compound  symmetry  theory  remark  total spin moment per formula unit [μB]
Y8TiB12CO2  P-3m1, No. 164  r2SCAN  -  0.00
CsMn2AsS  Cmmm, No. 65  r2SCAN+rVV10  -  0.00
TlBSe3  Cc, No. 9  r2SCAN  -  0.00
MnF2 (manganese(II) fluoride)  I4/mmm, No. 139  r2SCAN  -  0.00
CoBr2 (cobalt(II) bromide)  I-42d, No. 122  r2SCAN+U  -  0.00
KEuSiS4  P2_1, No. 4  HSE06+D3  -  6.00
SrNiO3 (strontium nickelate)  R-3m, No. 166  vdW-DF2  other calculations of this phase find no net moment  0.86
Tl2Hg3Se3S  Cc, No. 9  HSE06+D3  -  0.00
TaRu5  P-62m, No. 189  r2SCAN  -  0.00
K3AlF6 (potassium hexafluoroaluminate)  Fm-3m, No. 225  r2SCAN  -  0.00
MnFeNi6  P4/mmm  PBE  -  9.81
Mn2AlPd9  P-3m1, No. 164  PBEsol  another spin order may be lower  8.22
BaLa5Ga3  P4bm, No. 100  r2SCAN  the magnetic order is undecided  0.56
AuSiNS  C2/c, No. 15  r2SCAN+rVV10  -  0.00
InS (indium monosulfide)  I4/mcm, No. 140  r2SCAN  -  0.00
UPb  I4_1/amd, No. 141  r2SCAN  other calculations of this phase find no net moment  3.03